Computed values

Formula	Space group	Case	Theory	Remark	Result
RbLaBe2F8	R-3	-	DFT-r2SCAN	-	energy separation to the next conduction band 0.08 eV; effective mass of a hole (m*_h) 13 m0; density of states effective mass of holes 16 m0; effective DOS N_v (T = 300 K) 1.5e+21 cm⁻³; energy spacing of the two uppermost valence bands 0.00 eV
BaCaBiBr	R-3m	-	r²SCAN+rVV10	-	conduction-band effective mass 0.75 m0
MnRhTe	F-43m	-	DFT-r2SCAN	-	shortest Mn–Rh bond length 2.66 Å; shortest Rh–Te bond length 2.66 Å
CsAgSnBr6	P312	-	r²SCAN+rVV10 shifted to the HSE06 gap	-	theoretical absorption threshold measured from the band-gap energy 0.21 eV; absorption threshold for vertical transitions at α = 10 μm⁻¹ 3.96 eV; optical absorption coefficient for vertical transitions at a wavelength of 589 nm 0.00 per μm; limiting efficiency of a 0.5-micrometre-thick solar cell based on the direct absorption spectrum 4.6 %
BiMn(BO3)2	P-1	-	r²SCAN+U	-	elastic tensor component C24 6.5 GPa; elastic tensor component C25 -17.5 GPa; elastic tensor component C26 5.2 GPa; elastic tensor component C34 -9.7 GPa; elastic tensor component C35 -5.9 GPa; elastic tensor component C36 2.0 GPa
rutile IrO2 (101) on top of trigonal SrGeTeO6 (11-20)	-	-	r²SCAN+rVV10	-	shortest nearest-neighbour distance across the interface 1.96 Å; interface dipole potential step ΔV -0.927 eV
amorphous Hf0.91Zr0.09OxNy (N/(N+O) = 0.46)	-	-	r²SCAN+rVV10	a learned potential made the glass	density d 9.60 g/cm^3
Mg4CuGa	I422	(100)-plane biaxial strain: -3%	DFT-PBEsol	-	mean atomic volume 18 A^3/atom